DFT results

1. β-GaO(OH) (Pmn21), electrons: r²SCAN with spin–orbit coupling thermopower at 300 K for a doping level of 1e+18 cm⁻³ -344 μV/K, thermopower at 300 K for a doping level of 1e+19 cm⁻³ -160 μV/K, thermopower at 300 K for a doping level of 1e+20 cm⁻³ -45 μV/K
2. yttrium ruthenium germanide Y2Ru3Ge5 (Ibam), holes: r²SCAN with spin–orbit coupling (remark: The undoped crystal's own electrons and holes change the coefficient by 10 μV/K or more up to 10²⁰ per cm³ at 300 K, up to 10²¹ at 600 K and up to 10²¹ at 900 K, and the second set's often at heavier doping and lower temperature too. Those values hang on the overlap, and on giving electrons and holes the same relaxation time. HSE06 gives these bands no gap) thermopower at 300 K for a doping level of 1e+18 cm⁻³ 7 μV/K, thermopower at 300 K for a doping level of 1e+19 cm⁻³ 8 μV/K, thermopower at 300 K for a doping level of 1e+20 cm⁻³ 20 μV/K, thermopower at 300 K for a doping level of 1e+21 cm⁻³ 25 μV/K
3. indium gallium oxide In7GaO12 (C2/c), free carriers (electrons): HSE06 with spin–orbit coupling thermopower at 300 K for a doping level of 1e+18 cm⁻³ -303 μV/K, thermopower at 300 K for a doping level of 1e+19 cm⁻³ -127 μV/K, thermopower at 300 K for a doping level of 1e+20 cm⁻³ -33 μV/K